{"formula": "WFe2Ni", "sg": "P4/mmm", "xc": "PBEsol", "remark": "doubtful", "magneto-crystalline anisotropy energy per atom (positive values indicate an easy axis) [meV atom⁻¹]": 0.090}